Simulation summary

| compound | space group | theory | remark | result |
|---|---|---|---|---|
| manganese iron nitride MnFeN2 | I-42d, No. 122 | r²SCAN | - | unit cell volume 172.5 Å³; number of formula units Z 4 |
| Cs2Zn3N2S | P-62m, No. 189 | r²SCAN | - | unit cell volume (Z = 1) 205.6 Å³ |
| cerium actinium chromium oxide CeAc2CrO6 | Fm-3m, No. 225 | r2SCAN+U | - | unit cell volume (40 atoms) 592.4 Å³ |
| ordered Ga2Te1.75Se1.25 | P1, No. 1 | r2SCAN+rVV10 | - | volume of the conventional unit cell 573.8 Å³; number of atoms in the cell 20 |
| chromium ditelluride (CrTe2) | P63/mmc, No. 194 | r2SCAN+rVV10 | not the ground state; doubtful | unit cell volume 148.0 Å³; number of formula units Z 2 |
| C6H3N2Br5 | P1, No. 1 | PBE+D3 | - | cell volume V 299.5 Å³; number of formula units Z 1 |
| α-ZnP2 | P43212 | PBEsol | - | cell volume 463.9 Å³; number of formula units Z 8; volume per atom 19.33 Å³ |
| CuHg(SeO3)2 | P21/c, No. 14 | r2SCANh | - | unit cell volume 589.2 Å³; number of formula units Z 4 |
| Mg-Pd-Pt compound MgPdPt | Cmmm, No. 65 | r²SCAN | - | cell volume V 184.0 Å³; number of atoms in the cell 12; volume per atom 15.33 Å³ |
| MoIrGa | F-43m | vdW-DF-cx | - | cell volume V (Z = 4) 203.5 Å³ |
| titanium tantalum carbide TiTa5C6 | C2/m, No. 12 | r²SCAN | - | unit cell volume 263.0 Å³; number of formula units Z 2 |
| Ge2Mg2S3Te | Cm | r²SCAN | - | cell volume V 349.1 Å³; number of formula units Z 2 |